First-principles data

a learned potential, harmonic, at constant volume, without any electrons' part, on a structure that the potential relaxed and DFT didn't predicts that orthorhombic AlN [Pbam] has a MLIP harmonic CV(298 K) of 29.6 J/(mol K). Experimentally, AlN (P63mc) has a heat capacity of 29.6 J/(mol K) (substrate ceramic, density 3.3 g/cm3).

r2SCAN meta-GGA gives tetragonal SrZnIn₆ [P4/mmm] an E_above_hull of 20 meV atom⁻¹, a cohesion energy of 2.46 eV/atom, a density of states at the Fermi energy of 0.28 per eV per atom, a band-structure Sommerfeld coefficient γ_band of 5.28 mJ/(mol K²) and a volumetric mass density of 6.45 g/cm3.

r2SCAN meta-GGA predicts that fergusonite YNbO₄ has a heat capacity Cv at 50 K of 14.4 J/(mol K), a heat capacity Cv at 100 K of 46.2 J/(mol K), a heat capacity Cv at 200 K of 90.0 J/(mol K), a heat capacity Cv at 298 K of 113.4 J/(mol K), a heat capacity Cv at 600 K of 138.0 J/(mol K) and a heat capacity Cv at 1000 K of 145.2 J/(mol K).

DFT (PBEsol) gives tetragonal ZrSnTe [P4/nmm] a lowest q = 0 optical phonon frequency ν_opt (minus sign if imaginary) of 80.41 1/cm, a mean linear expansion coefficient α at 300 K of 10.29 ppm/°C, a linear thermal expansivity normal to the c-axis at 300 K of 11.10 ppm/°C, a linear thermal expansivity along c at 300 K of 8.675 ppm/°C, an average Grüneisen parameter at 300 K of 1.698 and a Cp (300 K) of 73.71 J/(mol K).

r2SCAN meta-GGA predicts that monoclinic V₃Pd₇ [C2/m] has an E_above_hull of 23 meV atom⁻¹, a cohesion energy of 4.55 eV/atom, a density of states at the Fermi energy of 0.78 per eV per atom, a band-structure Sommerfeld coefficient γ_band of 18.5 mJ/(mol K²) and a volumetric mass density of 10.2 g/cm3.

r2SCAN meta-GGA predicts that La3Mg2Pt3 [P63/mcm] has an E_above_hull of 61 meV atom⁻¹, a cohesion energy of 5.01 eV/atom, a density of states at the Fermi energy of 0.69 per eV per atom, a band-structure Sommerfeld coefficient γ_band of 13.04 mJ/(mol K²), a volumetric mass density of 9.06 g/cm3 and an E_form (SOC) of -0.950 eV/atom.

PBEsol+DMFT predicts that monoclinic TiNbPt₂Si₂ [P2₁/c] (2/2 superlattice) has an electronic specific heat coefficient of 11.046 mJ/(mol K²).

r2SCAN+U gives cubic Sr₂CrVO₆ [Fm-3m] a heat capacity Cv at 50 K of 28 J/(mol K), a heat capacity Cv at 100 K of 81 J/(mol K), a heat capacity Cv at 200 K of 157 J/(mol K), a heat capacity Cv at 298 K of 196 J/(mol K), a heat capacity Cv at 600 K of 233 J/(mol K) and a heat capacity Cv at 1000 K of 243 J/(mol K).

r2SCAN meta-GGA gives Mg6In5Ga [Cmmm] an E_above_hull of 14 meV atom⁻¹, a cohesion energy of 2.22 eV/atom, a density of states at the Fermi energy of 0.37 per eV per atom, a band-structure Sommerfeld coefficient γ_band of 10.3 mJ/(mol K²) and a volumetric mass density of 4.97 g/cm3.

PBEsol+DMFT gives orthorhombic VMnCo₆ [Amm2] an electronic specific heat coefficient of 41.448 mJ/(mol K²).

r2SCAN meta-GGA gives monoclinic Sc₂Mn₄Si₃C₃ [C2/c] an E_above_hull of 83 meV atom⁻¹, a cohesion energy of 5.20 eV/atom, a density of states at the Fermi energy of 0.32 per eV per atom, a band-structure Sommerfeld coefficient γ_band of 9.0 mJ/(mol K²) and a volumetric mass density of 5.07 g/cm3.

r2SCAN meta-GGA predicts that orthorhombic La₂Au₃Al₅ [Ibam] has an E_above_hull of 0.0 meV atom⁻¹, a cohesion energy of 4.39 eV/atom, a density of states at the Fermi energy of 0.44 per eV per atom, a band-structure Sommerfeld coefficient γ_band of 10.4 mJ/(mol K²), a volumetric mass density of 8.03 g/cm3 and an E_form (SOC) of -0.809 eV/atom.

r2SCAN meta-GGA predicts that tetragonal RhPt₄Cu₄ [I4/mmm] has an E_above_hull of 94 meV atom⁻¹, a cohesion energy of 4.93 eV/atom, a density of states at the Fermi energy of 0.83 per eV per atom, a band-structure Sommerfeld coefficient γ_band of 17.55 mJ/(mol K²), a volumetric mass density of 15.39 g/cm3 and an E_form (SOC) of -0.071 eV/atom.

PBEsol+DMFT gives an isolated sheet of rhombohedral Zr₃VS₈ [R-3m] (1L) an electronic specific heat coefficient of 47.64 mJ/(mol K²).

r2SCAN meta-GGA gives tetragonal ZnGa₅Sn [P4/mmm] an E_above_hull of 140 meV atom⁻¹, a cohesion energy of 2.56 eV/atom, a density of states at the Fermi energy of 0.36 per eV per atom, a band-structure Sommerfeld coefficient γ_band of 6.02 mJ/(mol K²), a volumetric mass density of 6.46 g/cm3 and an E_form (SOC) of 0.142 eV/atom.

PBEsol+DMFT predicts that tetragonal CoFeAl₄ [P4/mmm] has an electronic specific heat coefficient of 10.194 mJ/(mol K²).

r2SCAN meta-GGA gives AgIn₂ with 5/16 substitution of In atoms by Bi (remark: it fails the test of stability) a relative formation volume of -5.71 %, an energy of formation ΔEf of 0.0174 eV/atom and an energy relative to competing phases of 0.059 eV/atom.

r2SCAN meta-GGA gives tetragonal NaCdZn₂F₈ [I-4] an E_above_hull of 72 meV atom⁻¹, a cohesion energy of 3.37 eV/atom, a density of states at the Fermi energy of 0.71 per eV per atom, a band-structure Sommerfeld coefficient γ_band of 20.3 mJ/(mol K²) and a volumetric mass density of 4.69 g/cm3.

r2SCAN meta-GGA gives tetragonal Y₂Ni₄Ga₃Si [P-4m2] an E_above_hull of 48 meV atom⁻¹, a cohesion energy of 4.65 eV/atom, a density of states at the Fermi energy of 0.51 per eV per atom, a band-structure Sommerfeld coefficient γ_band of 12.0 mJ/(mol K²) and a volumetric mass density of 6.88 g/cm3.

PBEsol+DMFT gives cubic Mn₈N [Fm-3m] an electronic specific heat coefficient of 33.705 mJ/(mol K²).

r2SCAN meta-GGA predicts that Fe2GaAl [P4/mmm] has an E_above_hull of 9 meV atom⁻¹, a cohesion energy of 4.12 eV/atom, a density of states at the Fermi energy of 0.19 per eV per atom, a band-structure Sommerfeld coefficient γ_band of 1.76 mJ/(mol K²) and a volumetric mass density of 6.75 g/cm3.

PBEsol+DMFT predicts that the (010) surface of orthorhombic V₄Ni₂P₃ [Amm2] (thickness t = 5.2 Å) has an electronic specific heat coefficient of 49.383 mJ/(mol K²).

PBEsol+DMFT gives tetragonal Hf₂Ir₂CoNiAl₂ [P-4m2] an electronic specific heat coefficient of 22.416 mJ/(mol K²).

r2SCAN+DMFT at 600 K with a fixed double counting gives orthorhombic Ta₃SiC [Pnma] (double counting: fixed, bands: r2scan, kelvin: 600) a magnetic-ion share of the DMFT DOS at the gap edge where that share is smaller (0 if gapless or if a wide band sets the gap) of 0.00 % and an electronic heat capacity coefficient by DMFT of 3.70 mJ/(mol K²).

r2SCAN+rVV10 predicts that orthorhombic Cs₂Ni₃Se₄ [Fmmm] has a heat capacity Cv at 50 K of 86.4 J/(mol K), a heat capacity Cv at 100 K of 153.0 J/(mol K), a heat capacity Cv at 200 K of 199.8 J/(mol K), a heat capacity Cv at 298 K of 212.4 J/(mol K), a heat capacity Cv at 600 K of 221.4 J/(mol K) and a heat capacity Cv at 1000 K of 223.2 J/(mol K).

PBEsol+DMFT predicts that the (110) surface of tetragonal Ta₃Mo₂Fe [P4/mmm] (thickness t = 6.7 Å) has an electronic specific heat coefficient of 18.768 mJ/(mol K²).

r2SCAN meta-GGA gives orthorhombic MgPd₂ [Pnma] a phonon contribution to the entropy (T = 50 K) of 10.8 J/(mol K), a phonon contribution to the entropy (T = 100 K) of 35.1 J/(mol K), a phonon contribution to the entropy (T = 200 K) of 75.0 J/(mol K), a phonon contribution to the entropy (T = 298 K) of 102.3 J/(mol K), a phonon contribution to the entropy (T = 600 K) of 153.0 J/(mol K) and a phonon contribution to the entropy (T = 1000 K) of 190.8 J/(mol K).

PBEsol+DMFT gives the (110) surface of tetragonal VSnO₄ [I4₁md] (thickness t = 4.6 Å) an electronic specific heat coefficient of 6.240 mJ/(mol K²).

r2SCAN meta-GGA predicts that monoclinic AcCH [C2/m] has an E_above_hull of 0.0 meV atom⁻¹, a cohesion energy of 4.97 eV/atom, a density of states at the Fermi energy of 0.30 per eV per atom, a band-structure Sommerfeld coefficient γ_band of 2.16 mJ/(mol K²), a volumetric mass density of 7.26 g/cm3 and an E_form (SOC) of -0.476 eV/atom.

PBEsol+DMFT at 600 K with a fixed double counting predicts that monoclinic TiNb₂C₃ [C2/m] has a magnetic-ion share of the DMFT DOS at the gap edge where that share is smaller (0 if gapless or if a wide band sets the gap) of 0.00 % and an electronic heat capacity coefficient by DMFT of 5.178 mJ/(mol K²).

r2SCAN+rVV10 gives BaLa2Se4 [I-42d] a heat capacity Cv at 50 K of 78.4 J/(mol K), a heat capacity Cv at 100 K of 137.2 J/(mol K), a heat capacity Cv at 200 K of 163.8 J/(mol K), a heat capacity Cv at 298 K of 169.4 J/(mol K), a heat capacity Cv at 600 K of 173.6 J/(mol K) and a heat capacity Cv at 1000 K of 174.3 J/(mol K).

PET-OMAD-S (machine-learned potential) predicts that cubic TiV₂Mo [Fm-3m] has a lowest q = 0 optical phonon frequency ν_opt (minus sign if imaginary) of 156.8 1/cm, a mean linear expansion coefficient α at 300 K of 8.259 ppm/°C, an average Grüneisen parameter at 300 K of 1.510, a Cp (300 K) of 94.36 J/(mol K) and a S(298.15 K) of 123.00 J/(mol K).